Simulation summary

DFT (r2SCAN) run on orthorhombic Au2Pd3Fe in Cmmm finished: ω_p = 5.13 eV, root-mean-square Fermi velocity = 6.20 ×10⁵ m/s, λ × ρ_0 = 14.4 ×10⁻¹⁶ Ω m², plasma frequency along the direction where it is lowest = 5.06 eV, maximum Drude plasma frequency = 5.19 eV, product of bulk resistivity and mean free path (ρ_0λ) along the optimal axis = 13.3 ×10⁻¹⁶ Ω m²
DFT (r2SCAN) run on Sr2Cu3AgSn4 in P-4m2 finished: interband imaginary permittivity ε″ at 3 eV = 11, interband imaginary permittivity ε″ at 5 eV = 5.4